DFT results

tetragonal MgF2(100) with an anti-ThCr2Si2-type La2BiO2(103) overlayer by r2SCAN+rVV10 with HSE06 band edges (remark: this method failed a lab check: a barrier's change between two metals on one substrate) -> electron barrier 2.68 eV, hole barrier 6.95 eV
orthorhombic Zr2Ir2Al (Immm) by DFT (r2SCAN) -> elastic constant (C11) 261 GPa, elastic constant (C12) 124 GPa, elastic constant (C13) 171 GPa, elastic constant (C22) 380 GPa, elastic constant (C23) 96.2 GPa, elastic constant (C33) 251 GPa
hexagonal C40 titanium disilicide by DFT (r2SCAN) (remark: without LO-TO splitting) -> highest zone-center phonon 393 cm⁻¹
orthorhombic Sc2TiN3 (Immm) by DFT (r2SCAN) -> density of states within about 0.2 eV of the Fermi level 0.238 states/eV per atom
AgPd2Br6 (C2/c) by r2SCAN+rVV10 -> mean Bader basin volume (Ag) 18.6 Å³, mean Bader basin volume (Pd) 17.8 Å³, mean Bader basin volume (Br) 30.3 Å³
AgI3 (R-3m) by vdW-DF-cx (remark: doubtful: it relaxed to a cell whose proportions differ from the given one's by over 8%) -> volume 37.0 Å³ per atom
Hf4CN3 (R-3m) by r2SCAN+rVV10 -> calculated band gap 0.00 eV
WSeS on WSeTe by r2SCAN+rVV10 -> binding energy 17.94 meV/Å², spacing 3.67 Å, interface dipole 0.117 eV
trigonal zinc sulfide (P3m1) by DFT (r2SCAN) -> r2SCAN gap without the coupling 2.74 eV; vs lab value: ZnS (zincblende, F-43m): band gap 3.66 eV (300 K, direct)
tetragonal Sr5InGe2(101) slab (I4/mcm), terminated by half a layer of Sr over half a layer of In, half a layer of Sr and Ge by DFT (r2SCAN) -> tensile surface stress averaged over directions 0.1 N/m
tetragonal MoPd4 (I4/m) by DFT (r2SCAN) -> quadrupole coupling size (Pd) 73.6 MHz, highest NQR line (Pd) 21.7 MHz
trigonal Mn6CN2 (P-31m) by PBEsol+DMFT -> largest lasting moment of a d shell in the paramagnet 1.570 μB, largest instantaneous moment of a d shell 2.481 μB, mass enhancement of the quasiparticles 3.521
tetragonal LaY2SnN (P4/mmm) by DFT (r2SCAN) -> formation energy -1.14 eV per atom
trigonal TaNb6WC4 (P3m1), (0001) plane strained biaxially by +1% by hybrid DFT (HSE06) -> calculated band gap 0.00 eV
orthorhombic V2MnRh3 (Cmmm) by DFT (r2SCAN) -> colour CIELAB (L*) 84, colour CIELAB (a*) 0.00, colour CIELAB (b*) 1, colour CIELAB (C*) 1
tetragonal sodium tetrafluoroaurate (I4/mcm) by DFT (r2SCAN) -> mean Bader charge (Na) 0.92 e, mean Bader charge (Au) 1.56 e, mean Bader charge (F) -0.62 e
tetragonal NiRhTaO6 (P42nm) by r2SCAN+U -> largest spin moment within a sphere 1.61 μB, best other order less best altermagnet -42 meV per magnetic atom
CaZrV2O8 (I-4m2), (100) surface, 7.0 Å film by hybrid DFT (HSE06) -> surface electron affinity 4.12 eV
orthorhombic YAlO3(001) covered by sillenite Bi12GeO20(110), coincidence cell 2 by r2SCAN+rVV10 -> work of separation 1.24 J/m², shortest distance across 1.89 Å, interface dipole -0.718 eV
orthorhombic K2PdS2 (Immm), Sb atom occupying a Pd lattice site (SbPd), site fraction 1/7 by mBEEF -> net spin moment of the cell 1 μB, largest spin moment on one atom 0.219 μB
hexagonal Mn3SnGe2 (P6/mmm) by DFT (r2SCAN) -> shear modulus 54 GPa
monoclinic C4S6(11-2) slab (P21/c) by r2SCAN+rVV10 -> surface energy 0.21 J/m²
tetragonal ordered PbSe0.5S0.5 (P4/mmm), As atom occupying a Se lattice site (AsSe), +0.75% (001) epitaxial strain, dopant fraction 1/8 by DFT (PBEsol) -> lattice constant a 4.281 Å, lattice constant c 5.969 Å, mean distance from the doped site to its 6 nearest neighbours 2.962 Å, change in volume per atom -0.426 %
cubic Y2O3 (Ia-3), N on O's site next to a vacancy of O by hybrid DFT (HSE06) (remark: N_O–v_O(+5) may not be converged) -> binding energy (positive if they attract) (N_O(+3) + v_O(+2) → N_O–v_O(+5)) -1.26 eV
tetragonal Ti2RhGa (P4/mmm) by DFT (r2SCAN) -> log moment slope with log volume 1.87, hydrostatic bulk modulus 152 GPa
orthorhombic Li2MgBr4 (Cmmm), Cu atom occupying a Mg lattice site (CuMg), growth conditions most conducive to defect formation by r2SCAN with HSE06 band edges -> formation energy with Fermi level in mid gap 0.77 eV
Cs2HgCdCl6 (Fm-3m) by r2SCAN+rVV10 -> field gradient Vzz (Cs) 0.00 ×10²¹ V/m², field gradient Vzz (Cl) 14.5 ×10²¹ V/m², field gradient's asymmetry (Cl) 0.00, quadrupole coupling size (Cl) 28.6 MHz, highest NQR line (Cl) 14.3 MHz
trigonal Ge2Sb2Te5(0001) covered by trigonal Sb2Te(0001) by r2SCAN+rVV10 -> shortest distance across 3.57 Å, interface dipole -0.120 eV
hexagonal WSe2(0001) covered by rhombohedral Sr2NI(10-14) by r2SCAN+rVV10 -> work of separation 0.36 J/m², shortest distance across 3.33 Å, interface dipole -0.41 eV
tetragonal Sr2PtZn3Sn4 (P-4m2) by DFT (r2SCAN) -> absorption of a small sphere in water (400 to 700 nm) 16 μm²/μm³, absorption of a small sphere in water (700 to 1350 nm) 7.1 μm²/μm³
corundum (alumina), defect pair of a Ge atom occupying an Al lattice site and a Zr atom occupying an Al lattice site (GeAl–ZrAl) by hybrid DFT (HSE06) (remark: some electrons of Ge_Al–Zr_Al(-3) may be the host's own) -> transition level above valence band (-2/-3) 7.93 eV, transition level below conduction band (-2/-3) 0.17 eV
cubic PtGaGe (F-43m) by DFT (r2SCAN) -> volume 17.7 Å³ per atom